[HSE06+D3] monoclinic C7H8N4Te (space group P2_1) (remark: doubtful): me* = 4.74 m₀
[LDA] tetragonal BeAgVO4 (space group I-4): me* = 1.74 m₀
[r²SCAN+rVV10] trigonal Ca3As2 (space group P-3m1): me* = 0.79 m₀
[r²SCAN+rVV10] triclinic C11H9CdN7O4 (space group P-1): me* = 6.30 m₀
[r²SCAN+rVV10] monoclinic LiBeGaCl4 (space group P2_1/m): me* = 1.10 m₀
[PBEsol] monoclinic GaAl7P2As6 (space group Pm) (remark: doubtful): me* = 0.32 m₀
[r²SCAN+rVV10] triclinic C20H22N4O6S2 (space group P-1): me* = 16.00 m₀
[PBEsol] monoclinic MgCd2Zn3Te6 (space group Cm), -2.25% biaxial strain in the (010) plane, other dimensions held: me* = 0.10 m₀
[r²SCAN] BaPtTeS6 (space group P-31c): me* = 2.02 m₀
[r²SCAN] Sr2ScAuO6 (space group Fm-3m), at 9 GPa (remark: doubtful): me* = 0.49 m₀
[r²SCAN+rVV10] orthorhombic (NO2)TaF6 (space group Cmmm): me* = 8.50 m₀
[BLYP] orthorhombic Au2SiSe3 (space group Cmc2_1): me* = 0.44 m₀
[rev-vdW-DF2] cubic SrGeF6 (space group Fm-3m): me* = 0.67 m₀
[PBEsol] LuGaB2O6 (space group R-3), -1.5% biaxial strain in the (0001) plane: me* = 0.59 m₀
[r²SCAN] trigonal Rb2GdDyO4 (space group P-3m1): me* = 0.74 m₀
[PBEsol] monoclinic FeAsO4 (space group C2), on the lattice of FePO4 (remark: doubtful): me* = 4.15 m₀